Simulation summary

Calculations on SnCdO2 [P4mm] with PBE+D3(BJ) yield a volume of the conventional unit cell of 68.11 Å³, a number of atoms in the cell of 4 and a volume per atom of 17.03 Å³. Calculations on CSe$_{2}$ [P$\bar{3}$m1] with rVV10 yield a volume of the conventional unit cell (3 atoms) of 52.54 Å³.